Simulation summary

At the r2SCAN level, Sr2FeCrAsO3 [P4/nmm] shows a calculated Eg^dir of 0.46 eV.

According to HSE06, Sr₇Mn₄O₁₂ (strontium manganese oxide) [P2₁/c] has a calculated Eg^dir of 2.90 eV.